With DFT-r2SCAN, we obtain for ZrNbAl (I4/mmm) a unit cell volume (12 atoms) of 233.3 Å³. With DFT-r2SCAN, we obtain for Ag3Bi2ScSe6 (P-3m1) a volume of the unit cell of 286.6 Å³ and a number of atoms in the cell of 12.